Calculated properties

FrCuO (space group Cmcm)
functional: r²SCAN+rVV10
energy offset between the first and second valence bands: 0.23 eV

LaCuSe2 (space group P2/m)
functional: r²SCAN+rVV10
energy offset between the first and second valence bands: 0.00 eV

NaCo5S8 (space group C2/m)
functional: DFT-r2SCAN
energy offset between the first and second valence bands: 0.14 eV

CsSmSe2 (space group R-3m)
functional: r²SCAN+rVV10
energy offset between the first and second valence bands: 0.00 eV

Cs4H2ClF (space group Imma)
functional: r²SCAN+rVV10
energy offset between the first and second valence bands: 0.00 eV

Mg2Cd2O3(OH)2 (space group P-3m1)
functional: r²SCAN+rVV10
energy offset between the first and second valence bands: 0.00 eV

Lu4Zr3O12 (space group P1)
functional: DFT-r2SCAN
energy offset between the first and second valence bands: 0.03 eV

Cs3Ca2Br3Cl4 (space group Immm)
functional: r²SCAN+rVV10
energy offset between the first and second valence bands: 0.07 eV